DFT results

Compound; Symmetry; Method; Remark; Result; measured
V2O3F; Imma, orthorhombic; r2SCAN+U; -; "mean field temperature 269 K; Curie Weiss temperature 114 K"; V2O3F (rutile, P42/mnm): Curie-Weiss temperature = -70 K
Ba3ScZr2O9; P-3m1; r2SCAN meta-GGA; -; "mean field temperature 105 K; Curie Weiss temperature 104 K; magnon bandwidth 738 meV"; -
CaMn(HAsO4)2·2H2O; P-1; r2SCAN+U+rVV10; -; "mean field temperature 6.4 K; Curie Weiss temperature -9.8 K; magnon bandwidth 0.78 meV"; -
CaCoAgGe; P4/nmm; r2SCAN meta-GGA; With all its spins parallel, the crystal lies 0.22 meV per spin above this order in r2SCAN, which is far less than in the model. So its spins don't follow the model, and none of these values can be relied on; "mean field temperature 40 K; Curie Weiss temperature -148 K"; -